First-principles data

Compound, Symmetry, Theory, Volume of the unit cell (16 atoms) [Å³], Volume per atom [Å³]
GaAgTe₂, "I4̄2d, tetragonal", PET-OMAD-S (machine-learned potential), 480.1, 30.01